Simulation summary

According to r2SCAN+rVV10 with HSE06 band edges, GeTe(11-20) (R3m) on Ba2TiO4(10-1) (P2_1/c) has a VBO (GeTe relative to Ba2TiO4) of 3.39 eV and a CBO (GeTe relative to Ba2TiO4) of -1.67 eV.